NiRhZn6 [Fmmm] by r2SCAN meta-GGA -> unscreened Drude plasma energy 6.31 eV, minimum Drude plasma frequency over polarization directions 5.58 eV, lowest plasmon frequency 14.40 eV, plasmonic figure of merit −ε′/ε″ at 633 nm 0.64, solar-weighted absorptance of an optically thick sample 30 %, T_lum (film thickness 10 nm) 30 %